{"formula": "tetragonal MnRh3Ga4", "sg": "I4/mmm, #139", "xc": "r2SCAN", "magnetic moment [μB/formula unit]": 0.00}
{"formula": "rhombohedral Mg3In2Se6", "sg": "R3, #146", "xc": "r2SCAN", "magnetic moment [μB per formula unit]": 0.00}
{"formula": "tetragonal CoFeAlS4", "sg": "P4_122, #91", "xc": "r2SCAN", "magnetic moment per formula unit [μB]": 0.00}
{"formula": "orthorhombic Ga2SnO4", "sg": "Ama2, #40", "xc": "HSE06", "total magnetization [μB per formula unit]": 0.00}
{"formula": "rhombohedral FeCo4", "sg": "R-3m, #166", "xc": "BEEF-vdW", "total spin moment [μB/formula unit]": 9.45}
{"formula": "cubic Ni9Cu3Ga4", "sg": "Pm-3m, #221", "xc": "r2SCAN", "total magnetic moment [μB/formula unit]": 0.00}
{"formula": "Ba2GaNbO6", "sg": "Fm-3m", "xc": "r2SCANh", "total magnetic moment [μB/formula unit]": 0.00}
{"formula": "tetragonal CeTeCl", "sg": "P4/nmm, #129", "xc": "r2SCAN+rVV10", "total spin moment [μB per formula unit]": 0.00}